DFT results

- FePd₂Pt (space group P4/mmm): r²SCAN total magnetic moment 4.58 μB per formula unit
- La₂Nb₂C₃ (space group P2₁/m): r²SCAN net magnetic moment 0.00 μB/formula unit
- RbScO₂ (space group P6₃/mmc): r2SCANh net magnetisation 0.00 μB per formula unit
- ScMnP (space group Pnma): r²SCAN total magnetic moment 2.98 μB/formula unit
- VSTe (space group P3m1): HSE06 (remark: other calculations of this phase find no net moment) net magnetisation 1.41 μB per formula unit
- LaHfSbO5 (space group P21/c): r2SCAN+rVV10 net magnetisation 0.00 μB per formula unit
- ZrMnAl (space group Amm2): r²SCAN (remark: the magnetic order is undecided) net moment 1.15 μB/formula unit
- alpha-Sr₂VO₄: PBEsol (remark: other calculations of this phase find no net moment) total spin moment 0.79 μB/formula unit